Ti₂B₂N (#166); GGA-PBE; V/N: 9 Å³/atom